Calculated properties

Crystal, Space group, Case, Functional, Result
HfZrCSe, R3m, -2.4% biaxial strain in the (0001) plane, DFT (PBEsol), strain perpendicular to the (0001) plane 1.758 %
B1 potassium fluoride, -, -1% biaxial strain parallel to (001), DFT (PBEsol), minimum optical phonon frequency ω_min at the Γ point (imaginary modes negative) 174.7 1/cm
arsenopyrite iron arsenide sulfide, -, -1% biaxial strain parallel to (100), DFT (PBEsol), conduction-band effective mass 2.49 mₑ
MgAl2B4, Immm, -, r2SCAN meta-GGA, r2SCAN logarithmically averaged phonon energy ħω_log 55.7 meV; λ⟨ω²⟩ (r2SCAN) 1112 meV²